DFT-r2SCAN predicts that Pd2AuSi4 (R-3m) has a bare intraband plasma frequency ħω_p of 6.04 eV, a minimum principal-axis bare plasma energy ħω_p,min of 5.36 eV, an energy of the lowest-lying plasmon of 17.77 eV, a plasmonic quality factor −ε_1/ε_2 at 633 nm of 0.34, a percentage of solar radiation absorbed by an opaque slab of 36 % and a daylight transmittance of a 10 nm film of 28 %.
DFT-r2SCAN gives BaAu4Ge2 (C2/m) a bare intraband plasma frequency ħω_p of 3.85 eV, a minimum principal-axis bare plasma energy ħω_p,min of 2.96 eV, an energy of the lowest-lying plasmon of 11.16 eV, a percentage of solar radiation absorbed by an opaque slab of 44 %, a daylight transmittance of a 10 nm film of 24 % and a spectral extent of optical hyperbolicity of 0.00 eV.
DFT-r2SCAN gives PdPt8Al2 (C2/m) a bare intraband plasma frequency ħω_p of 3.70 eV, a minimum principal-axis bare plasma energy ħω_p,min of 3.27 eV, a plasmonic quality factor −ε_1/ε_2 at 633 nm of 0.59, a percentage of solar radiation absorbed by an opaque slab of 30 %, a daylight transmittance of a 10 nm film of 21 % and a spectral extent of optical hyperbolicity of 0.00 eV.
DFT-r2SCAN predicts that Ag5AsS5 (C2/m) has a bare intraband plasma frequency ħω_p of 3.62 eV, a minimum principal-axis bare plasma energy ħω_p,min of 3.01 eV, an energy of the lowest-lying plasmon of 17.00 eV, a percentage of solar radiation absorbed by an opaque slab of 55 %, a daylight transmittance of a 10 nm film of 43 % and a spectral extent of optical hyperbolicity of 0.00 eV.
DFT-r2SCAN gives Y2Ru2Ge (C2/c) a bare intraband plasma frequency ħω_p of 1.74 eV, a minimum principal-axis bare plasma energy ħω_p,min of 1.42 eV, an energy of the lowest-lying plasmon of 13.91 eV, a percentage of solar radiation absorbed by an opaque slab of 44 %, a daylight transmittance of a 10 nm film of 20 % and a spectral extent of optical hyperbolicity of 0.00 eV.
DFT-r2SCAN predicts that Zr2Pt (I4/mcm) has a bare intraband plasma frequency ħω_p of 2.54 eV, a minimum principal-axis bare plasma energy ħω_p,min of 2.45 eV, an energy of the lowest-lying plasmon of 15.37 eV, a plasmonic quality factor −ε_1/ε_2 at 633 nm of 0.19, a percentage of solar radiation absorbed by an opaque slab of 37 % and a daylight transmittance of a 10 nm film of 23 %.
DFT-r2SCAN predicts that Sc12Co6Bi (Im-3) has a bare intraband plasma frequency ħω_p of 2.06 eV, an energy of the lowest-lying plasmon of 13.56 eV, a percentage of solar radiation absorbed by an opaque slab of 47 %, a daylight transmittance of a 10 nm film of 19 % and a mean imaginary dielectric constant ε₂ due to interband transitions at wavelengths of 800 to 2500 nm of 26.
DFT-r2SCAN gives LuZrGe4 (Amm2) a bare intraband plasma frequency ħω_p of 4.22 eV, a minimum principal-axis bare plasma energy ħω_p,min of 2.53 eV, an energy of the lowest-lying plasmon of 17.18 eV, a plasmonic quality factor −ε_1/ε_2 at 633 nm of 0.05, a percentage of solar radiation absorbed by an opaque slab of 41 % and a daylight transmittance of a 10 nm film of 22 %.
DFT-r2SCAN gives Mn2FeCuN (P4/mmm) a bare intraband plasma frequency ħω_p of 3.26 eV, a minimum principal-axis bare plasma energy ħω_p,min of 3.21 eV, an energy of the lowest-lying plasmon of 13.38 eV, a percentage of solar radiation absorbed by an opaque slab of 51 %, a daylight transmittance of a 10 nm film of 30 % and a spectral extent of optical hyperbolicity of 0.00 eV.
DFT-r2SCAN predicts that CuAl3 (Pnma) has a bare intraband plasma frequency ħω_p of 6.06 eV, a minimum principal-axis bare plasma energy ħω_p,min of 5.04 eV, an energy of the lowest-lying plasmon of 15.76 eV, a plasmonic quality factor −ε_1/ε_2 at 633 nm of 0.65, a percentage of solar radiation absorbed by an opaque slab of 22 % and a daylight transmittance of a 10 nm film of 8 %.
DFT-r2SCAN gives BaRhGe2 (Cmcm) a bare intraband plasma frequency ħω_p of 3.94 eV, a minimum principal-axis bare plasma energy ħω_p,min of 2.42 eV, an energy of the lowest-lying plasmon of 11.86 eV, a plasmonic quality factor −ε_1/ε_2 at 633 nm of 0.27, a percentage of solar radiation absorbed by an opaque slab of 45 % and a daylight transmittance of a 10 nm film of 40 %.
DFT-r2SCAN gives CaSc3Ni8 (R3m) a bare intraband plasma frequency ħω_p of 3.11 eV, an energy of the lowest-lying plasmon of 9.78 eV, a plasmonic quality factor −ε_1/ε_2 at 633 nm of 0.42, a percentage of solar radiation absorbed by an opaque slab of 36 %, a daylight transmittance of a 10 nm film of 23 % and a spectral extent of optical hyperbolicity of 0.00 eV.
DFT-r2SCAN gives Hf5In3B (P6_3/mcm) a bare intraband plasma frequency ħω_p of 2.91 eV, a minimum principal-axis bare plasma energy ħω_p,min of 1.49 eV, an energy of the lowest-lying plasmon of 14.46 eV, a plasmonic quality factor −ε_1/ε_2 at 633 nm of 0.01, a percentage of solar radiation absorbed by an opaque slab of 45 % and a daylight transmittance of a 10 nm film of 26 %.
DFT-r2SCAN gives Ca6Sn2ON (Fm-3m) a bare intraband plasma frequency ħω_p of 2.89 eV, an energy of the lowest-lying plasmon of 10.59 eV, a percentage of solar radiation absorbed by an opaque slab of 70 %, a daylight transmittance of a 10 nm film of 58 % and a mean imaginary dielectric constant ε₂ due to interband transitions at wavelengths of 800 to 2500 nm of 2.3.
DFT-r2SCAN gives Y4Ni2Pd (I-42d) a bare intraband plasma frequency ħω_p of 1.95 eV, an energy of the lowest-lying plasmon of 11.83 eV, a plasmonic quality factor −ε_1/ε_2 at 633 nm of 0.30, a percentage of solar radiation absorbed by an opaque slab of 40 %, a daylight transmittance of a 10 nm film of 27 % and a spectral extent of optical hyperbolicity of 0.00 eV.
DFT-r2SCAN gives Cu3Ag (C2/m) a bare intraband plasma frequency ħω_p of 8.46 eV, a minimum principal-axis bare plasma energy ħω_p,min of 8.41 eV, a plasmonic quality factor −ε_1/ε_2 at 633 nm of 1.7, a percentage of solar radiation absorbed by an opaque slab of 19 %, a daylight transmittance of a 10 nm film of 44 % and a spectral extent of optical hyperbolicity of 0.00 eV.